At the GGA-PBE level, orthorhombic NdNiGa in Pnma, #62 shows a unit-cell volume (12 atoms) of 233.2 Å³.

At the rVV10 level, tetragonal RbGaTe2 in I4/mcm, #140 shows a unit cell volume (Z = 4) of 555.8 Å³.

According to GGA-PBEsol, rhombohedral Sc in R-3m, #166 has a cell volume (hexagonal axes, 9 atoms) of 212.2 Å³ and a volume per atom of 23.58 Å³.

According to r²SCAN, CdAl4As4S in R3m has a unit-cell volume (hexagonal axes, 30 atoms) of 697.2 Å³ and a volume per atom of 23.24 Å³.